Ag2F7Rb (Pnma) / DFT-r2SCAN / reaction energy for F2 evolution 1.11 eV per molecule / mass loss as F2 in the first decomposition step 2.2 %